First-principles data

Compound & Symmetry & Case & Functional & Remark & Result \\
\hline
pyrochlore Y2Hf2O7 & Fd-3m & - & r2SCAN & - & rms displacement along one axis at 298 K (Y) 0.096 Å; rms displacement along one axis at 298 K (Hf) 0.059 Å; rms displacement along one axis at 298 K (O) 0.085 Å \\
alpha-Al2O3 & R-3c & Y on Al's site next to Zn on Al's site & HSE06 & - & net spin moment (charge +1) 2 μB; net spin moment (charge 0) 1 μB; net spin moment (charge -1) 0 μB \\
Cu2OsRe3S8 & I-42m & (101) surface & r2SCAN & - & surface energy 0.8 J/m² \\
CuCoMnSe3 & P21/m & - & r2SCAN+rVV10 & - & density 5.76 g/cm³ \\
Mg2Ni3Sn2 & R3m & - & r2SCAN & - & mean Bader basin volume (Mg) 5.7 Å³; mean Bader basin volume (Ni) 17.3 Å³; mean Bader basin volume (Sn) 24.3 Å³ \\
silica (SiO2) & C222_1 & - & r2SCAN & - & field gradient Vzz (Si) 0.34 ×10²¹ V/m²; field gradient's asymmetry (Si) 0.38 \\
BiCu4O4 & C2/m & - & r2SCAN+rVV10 & - & energy of formation -0.7 eV per atom \\
YTi2Fe9 & R-3m & - & r2SCAN & - & volume 14 Å³ per atom \\
lithium orthogermanate (Li4GeO4) & Cmcm & Fe replacing Li, site 8g at 0.15 0.27 0.25 & r2SCAN with HSE06 band edges & - & emission width at 300 K (electron capture at charge +2) 0.72 eV \\
cubic Ag (111) deposited on rhombohedral MgTiO3 (0001) & - & - & r2SCAN+rVV10 & this method failed a lab check: work of separation & work of separation 0.826 J/m² \\
AgCu5 & P4/mmm & - & HSE06 & - & lowest optical phonon at the zone centre (negative if imaginary) 78.22 cm⁻¹ \\
RhGa2 & Fm-3m & on the lattice of RhSn2 & LDA & - & bulk modulus 23 GPa \\
Rb2YBiTe4 & P2/m & - & r2SCAN+rVV10 & - & electron mass (along b) 0.16 m_e; electron mass (at 5° from a) 0.33 m_e; electron mass (at 5° from the normal to the ab plane) 0.85 m_e \\
CdHgSTe & Cm & +1.2% shear strain between [010] and [001] & PBEsol & - & lowest optical phonon at the zone centre (negative if imaginary) 21.52 cm⁻¹ \\
GaSiO3 & P-31m & +2.25% shear strain between [0001] and [11-20] & PBEsol & - & energy relative to the unstrained cell 0.743 meV/atom; shear stress 0.925 GPa \\
InGa3Te2Se2 & R3m & +1% biaxial strain in the (0001) plane & DD-r2SCANH+SOC & - & theoretical smallest direct gap 0.862 eV \\
CaCu2Al4 & Pnma & - & r2SCAN & - & plasma frequency 4.30 eV; rms Fermi velocity 6.21 ×10⁵ m/s; resistivity times mean free path 17.9 ×10⁻¹⁶ Ω m²; lowest plasma frequency 2.98 eV; highest plasma frequency 5.87 eV; resistivity times mean free path along best axis 10.7 ×10⁻¹⁶ Ω m² \\
Ti3CuGa2 & Cmmm & - & r2SCAN & - & energy of formation -0.4 eV per atom \\
EuRh(PO4)2 & C2/m & - & r2SCAN & - & field gradient Vzz (Rh) 5.28 ×10²¹ V/m²; field gradient's asymmetry (Rh) 0.98; field gradient Vzz (P) -1.98 ×10²¹ V/m²; field gradient's asymmetry (P) 0.21 \\
CuTa2F12 & P-1 & - & r2SCAN+U+rVV10 & - & energy above hull 0.0 meV/atom; density 5.55 g/cm³; formation energy with spin-orbit coupling -3.167 eV/atom \\
W2MoS4Te2 & Cm & +1% uniaxial strain along [010] & HSE06+D3(BJ) & - & theoretical smallest direct gap 1.834 eV \\
BaAg2PbSi & I4mm & - & PET-OMat-S (machine-learned potential) & - & elastic constant C44 27.33 GPa; Poisson's ratio (Hill average) 0.306; longitudinal speed of sound in a polycrystal 3.215 km/s; transverse speed of sound in a polycrystal 1.698 km/s; elastic Debye temperature 191.2 K \\
Rh2CuSi & Fm-3m & - & TM & - & density of states within about 0.2 eV of the Fermi level 0.386 states/eV per atom; mean Fermi velocity 5.237 10⁵ m/s \\
NdOCl & P4/nmm & holes & HSE06 & - & Seebeck coefficient at 900 K (doping 1e+18 per cm³) 868 μV/K; Seebeck coefficient at 900 K (doping 1e+19 per cm³) 670 μV/K; Seebeck coefficient at 900 K (doping 1e+20 per cm³) 472 μV/K; Seebeck coefficient at 900 K (doping 1e+21 per cm³) 274 μV/K \\
LiRaP & Pnma & - & r2SCAN+SOC & - & valence spin splitting 0.00 meV; valence spin splitting coefficient α 0.00 eV Å; conduction spin splitting 0.00 meV; conduction spin splitting coefficient α 0.00 eV Å \\
Ba2Al2Ge2P & C2/m & - & r2SCAN & - & volume 27 Å³ per atom \\
ordered Mg0.5Zn0.5S & I-42d & - & r2SCAN & - & highest polar longitudinal frequency 408 cm-1 \\
Ti8Rh3Pd & P4/mmm & - & r2SCAN & - & interband ε2 (0.5 eV) 67; interband ε2 (0.75 eV) 58; interband ε2 (1 eV) 38; interband ε2 (1.25 eV) 35; interband ε2 (1.5 eV) 30; interband ε2 (2 eV) 35 \\
CuPSe3 & C2/m & - & HSE06 & - & theoretical layer band gap 1.12 eV \\
CaP2 & P2_1/c & n-type conduction & HSE06+SOC & - & Seebeck coefficient at 300 K (doping 1e+18 per cm³) -527 μV/K; Seebeck coefficient at 300 K (doping 1e+19 per cm³) -332 μV/K; Seebeck coefficient at 300 K (doping 1e+20 per cm³) -162 μV/K; Seebeck coefficient at 300 K (doping 1e+21 per cm³) -60 μV/K \\
Nb2W2Mo3 & C2/m & - & r2SCAN & - & mean Bader basin volume (Nb) 14.7 Å³; mean Bader basin volume (W) 17.9 Å³; mean Bader basin volume (Mo) 16.3 Å³ \\
Fm-3m ThP(100) on I-42d ZnGeAs2(100) & - & - & r2SCAN+rVV10 with HSE06 band edges & this method failed a lab check: a barrier's change between two metals on one substrate & electron barrier 0.35 eV; hole barrier 0.67 eV \\